DFT results

Sr2SnRuO6 (#12) | MACE-MPA-0 (machine-learned potential) | unit cell volume 265.4 Å³ | number of atoms in the cell 20 | volume per atom 13.27 Å³